DFT results

We ran HSE06 + SOC on AgGaTeSe in Cc and found that its Seebeck coefficient at zero doping and T = 600 K is -655 μV/K and its Seebeck coefficient at zero doping and T = 900 K is -459 μV/K.
When Zn5In in C2/m, no. 12 is calculated with r²SCAN, the K_0 is 52 GPa.